We ran r²SCAN on Nb2Co2GaBi [I-42d] and found that its root-mean-square displacement of bismuth along the c axis at 298 K is 0.063 Å and its √⟨u_⊥c²⟩ of Bi at 298 K is 0.059 Å. When TlHfS$_{2}$Cl [P2$_{1}$/m, no. 11] is calculated with r2SCAN+rVV10, the electric field gradient V$_{zz}$ at Cl is 7.05 ×10²¹ V/m², the asymmetry parameter of the electric field gradient at Cl is 0.16, the absolute value of the nuclear quadrupole coupling constant of chlorine is 13.9 MHz and the highest-frequency Cl NQR line is 7.00 MHz. We ran r2SCAN+rVV10 on C$_{18}$H$_{24}$Cl$_{2}$N$_{4}$O$_{2}$ [P$\bar{1}$, no. 2] and found that its hole effective mass at 9° from the a axis is 3.4 m_e and its m$_{h}$* (4° from c) is 15 m_e. We ran r²SCAN on Ag$_{2}$Cr$_{2}$TiSe$_{6}$(10$\bar{1}$0) [P$\bar{3}$1m, no. 162] (d$_{slab}$ = 16.3 Å) and found that its largest local spin magnetic moment μ$_{spin}$ is 3.065 Bohr magnetons. We ran HSE on YMoGe [P4/nmm] (on the lattice of YTaGe) and found that its D(E) averaged from about 0.2 eV below to about 0.2 eV above E$_{F}$ is 0.527 states/eV per atom, its electron spin polarization in an energy window around E$_{F}$ is -35.35 % and its largest local spin magnetic moment μ$_{spin}$ is 0.216 Bohr magnetons. When Li$_{16}$Ta$_{2}$ON$_{8}$ [R$\bar{3}$, no. 148] is calculated with r2SCAN shifted to the HSE06 gap, the energy at which direct absorption first reaches 1 per micrometre is 4.64 eV, the theoretical blueshift of the absorption onset from the bandgap is 0.13 eV, the energy at which direct absorption first reaches 10 per micrometre is 4.92 eV, the α at 589 nm (direct transitions only) is 0.00 per μm and the maximum theoretical PV efficiency for a 0.5-micrometer-thick absorber (direct absorption only) is 0.0 %. When ZnSiN2 [R-3m] (+1.6% uniaxial strain along [0001]) is calculated with GGA-PBEsol, the a-axis lattice constant is 2.815 Å, the c lattice constant is 15.14 Å, the density is 5.827 g/cc, the mean nearest-neighbor separation is 1.992 Å, the minimum distance from Si to its nearest neighbors is 1.917 Å and the distance from silicon to the furthest atom in its first coordination sphere is 1.917 Å. When manganese(II,III) oxide (Mn$_{3}$O$_{4}$) [I4$_{1}$/amd, no. 141] is calculated with BLYP, Reuss's bound, as under hydrostatic pressure, the bulk modulus B$_{0}$ is 96 GPa. Experiment gives it a bulk modulus of 137.4 GPa. We ran r2SCAN+rVV10 shifted to the HSE06 gap on CdZrCl6 [P-31m] and found that its energy at which direct absorption first reaches 1 per micrometre is 4.78 eV, its theoretical blueshift of the absorption onset from the bandgap is 0.22 eV, its energy at which direct absorption first reaches 10 per micrometre is 4.87 eV, its α at 589 nm (direct transitions only) is 0.00 per μm and its maximum theoretical PV efficiency for a 0.5-micrometer-thick absorber (direct absorption only) is 0.0 %. We ran r²SCAN on SrLaNi₄Si₂ [P6̄m2] and found that its formation energy from the elements is -0.57 eV atom⁻¹. We ran r2SCAN+U and HSE06 on TlMnF4 [C2/c] and found that its wavenumber of the most intense infrared band is 574 cm-1, its absolute infrared intensity of the most intense band is 616 km/mol, its sum of infrared (IR) band intensities is 1885 km/mol and its highest longitudinal-optic (LO) polar mode frequency is 674 cm-1. We ran r2SCAN+rVV10 on CH8BLiN2O [C2/c] and found that its formation energy from the elements is -0.50 eV atom⁻¹. We ran r²SCAN on L12 Pd$_{3}$Au and found that its site-resolved magnetic moment (Pd) is 0.25 Bohr magnetons. When the 2D heterostructure SnS$_{2}$/ZnPS$_{3}$ is calculated with r2SCAN+rVV10 with HSE06 band edges, the ΔE$_{c}$ (SnS$_{2}$ relative to ZnPS$_{3}$) is -1.60 eV. When La$_{4}$VOSe$_{6}$ [P6$_{3}$mc, no. 186] (at a temperature of 600 K) is calculated with r²SCAN, the third- to second-order force ratio F$_{3}$/F$_{2}$ in percent at classical thermal displacements is 24, the percentage contribution of four-phonon processes to the scattering of heat-carrying phonons is 28 and the percent of lattice heat conduction due to interband phonon tunneling is 50. When Ba$_{2}$LaAuO$_{6}$ [Fm$\bar{3}$m, no. 225] is calculated with PET-MAD-S 1.6+D3(BJ) (machine-learned potential), the volume is 15.8 Å^3/atom. When CsLi(NH$_{2}$)$_{2}$ [P6$_{2}$22, no. 180] is calculated with r2SCAN shifted to the HSE06 gap, the long-wavelength refractive index is 1.68, the high-frequency dielectric constant is 2.84, the n at 589 nm is 1.71, the birefringence in the long-wavelength limit is 0.022, the birefringence at a wavelength of 589 nm is 0.031 and the Abbe number (ν$_{d}$) is 32. We ran GGA-PBEsol on RuCuCo [P3m1] and found that its magnetization M is 0.49 μ_B/atom. We ran r²SCAN on Hg$_{3}$Zn$_{2}$S$_{5}$ [R3m, no. 160] (remark: doubtful) and found that its average lattice thermal conductivity at 300 K is 0.706 W/m-K, its c-axis component of the lattice thermal conductivity tensor at 300 K is 0.363 W/m-K and its directionally averaged lattice thermal conductivity at 300 K without isotope scattering is 0.715 W/m-K. We ran rMS-RPBEl on copper gallium telluride (CuGaTe$_{2}$) [Pm, no. 6] ((001)-plane biaxial strain: +1.6%) and found that its D(E) averaged from about 0.2 eV below to about 0.2 eV above E$_{F}$ is 0.031 states/eV per atom. We ran r²SCAN on Ti2Co3Sn [P-3m1] and found that its net spin moment μ$_{S}$ from a spin-orbit calculation is 3.00 μB per formula unit. We ran r²SCAN on UGeSe [I4/mmm, no. 139] and found that its per-atom electron population of the occupied U(6d) states is 2.5, its per-atom electron population of the occupied U(5f) states is 2.9, its centre of gravity of the occupied U 5f states with respect to the Fermi energy is -0.58 eV, its per-atom electron population of the occupied Ge(4s) states is 1.3, its centre of gravity of the occupied Ge 4s states with respect to the Fermi energy is -7.92 eV and its per-atom electron population of the occupied Ge(4p) states is 2.5. We ran r2SCAN with HSE06 band edges on Cd vacancy in Cu2CdSiSe2S2 [C2] (in the growth that favours it most) (remark: further charges may be stable) and found that its formation energy E$_{f}$ of the defect with charge -1 for a Fermi level at the top of the valence band is 2.33 eV and its formation energy E$_{f}$ of the defect with charge -2 for a Fermi level at the top of the valence band is 2.70 eV. We ran r2SCAN+U on TbVO3 [Pnma] and found that its density is 7.58 g/cc and its decomposition energy ΔE$_{d}$ (compound minus competing phases) is -68 meV per atom.